AlSn3Sb3 (No. 156) / r2SCAN+rVV10 / unit cell volume: 2235 Å³ / number of atoms in the cell: 77
Hf4CN3 (No. 166) / DFT-r2SCAN / cell volume (hexagonal axes): 283.4 Å³ / number of formula units Z: 3